DFT results

HgCd2Se2S (Cmc21); r2SCAN+SOC (remark: The undoped crystal's own electrons and holes change the coefficient by 10 μV/K or more up to 10¹⁸ per cm³ at 600 K and up to 10¹⁹ at 900 K, and the second set's often at heavier doping and lower temperature too. Those values, of which some even have their sign reversed, hang on the gap, and on giving electrons and holes the same relaxation time. r2SCAN usually makes a gap too narrow. HSE06 gives these bands a gap of 1.11 eV); intrinsic electrical conductivity divided by the relaxation time at 600 K: 0.0079 ×10¹⁸ per Ω m s; intrinsic electrical conductivity divided by the relaxation time at 900 K: 0.11 ×10¹⁸ per Ω m s